{"formula": "barium aluminum niobate", "sg": "Fm-3m, No. 225", "xc": "LDA (VWN)", "calculated VBM–CBM gap [eV]": 3.12}
{"formula": "Hf3Ge2(100) [P4/mbm]/HfO2(010) [Pbca] stack", "xc": "r2SCAN+rVV10", "shortest interatomic distance across the interface [angstrom]": 2.04, "interface dipole [eV]": -0.24}
{"formula": "BaGe2MnS6", "sg": "C2/c, No. 15", "xc": "r2SCAN meta-GGA", "4p orbital population per Ge atom (occupied states)": 2.1, "3p orbital population per S atom (occupied states)": 4.8, "S 3p-band center vs. VBM (occupied states) [eV]": -2.65}
{"formula": "Cl7Pu2Tl2", "sg": "Cmmm, No. 65", "xc": "r2SCAN+U", "spontaneous magnetization [T]": 0.38, "DOS spin polarization at E_F [%]": 100}